{"formula": "CsCl-type LiAg", "sg": "Pm-3m", "xc": "AM05", "volume of the unit cell (2 atoms) [Å³]": 30.21, "volume per atom [Å³]": 15.11}
{"formula": "CaLaCo4P4", "sg": "P4/mmm, tetragonal", "xc": "DFT (r2SCAN)", "volume of the unit cell [Å³]": 150.0, "number of atoms in the cell": 10, "volume per atom [Å³]": 15.00}
{"formula": "LiSe", "sg": "P63/mmc", "xc": "DFT (r2SCAN)", "volume of the unit cell (8 atoms) [Å³]": 154.5}
{"formula": "Li2Zn", "sg": "I4/mmm, tetragonal", "xc": "PET-OMAD-S (machine-learned potential)", "volume of the unit cell [Å³]": 94.97, "number of formula units Z": 2}
{"formula": "OsClF3", "sg": "P-1", "xc": "r²SCAN+rVV10", "volume of the unit cell [Å³]": 164.7, "number of formula units Z": 2}
{"formula": "Co2Cu2In2BiSb", "sg": "Pm, monoclinic", "xc": "DFT-PBEsol", "volume of the unit cell (Z = 1) [Å³]": 134.8, "volume per atom [Å³]": 16.85}
{"formula": "Mg2Pb2S3Se", "sg": "Cmm2", "xc": "B1WC", "volume of the unit cell [Å³]": 460.2, "number of atoms in the cell": 16, "volume per atom [Å³]": 28.77}
{"formula": "K2BrI", "sg": "P4/mmm, tetragonal", "xc": "DFT-PBE", "volume of the unit cell [Å³]": 168.8, "number of formula units Z": 1, "volume per atom [Å³]": 42.20}
{"formula": "YNbSe4", "sg": "I41/a, tetragonal", "xc": "DFT (r2SCAN)", "volume of the unit cell (Z = 4) [Å³]": 635.7}
{"formula": "Au2ZnSiTe4", "sg": "I-42m, tetragonal", "xc": "DFT (r2SCAN)", "volume of the unit cell [Å³]": 470.3, "number of atoms in the cell": 16}
{"formula": "Al2Te2Se", "sg": "I41md", "xc": "DFT (r2SCAN)", "volume of the unit cell [Å³]": 698.4, "number of atoms in the cell": 20, "volume per atom [Å³]": 34.92}
{"formula": "wurtzite Si0.5Ge0.5", "xc": "GFN1-xTB (tight binding)", "volume of the unit cell [Å³]": 92.64, "number of atoms in the cell": 4}